DFT results

crystal; space group; functional; remark; result
Fe2GaB2 (iron gallium boride); #10; r²SCAN; doubtful: two programs disagree under PBEsol; average distance between Ga and its 2 nearest neighbours 2.252 Å
La2Ni3RhSb4 (lanthanum nickel rhodium antimonide); #115; r²SCAN; -; "average QTAIM atomic volume of La 22.1 Å³; average QTAIM atomic volume of Ni 15.4 Å³; average QTAIM atomic volume of Rh 20.4 Å³; average QTAIM atomic volume of Sb 23.9 Å³"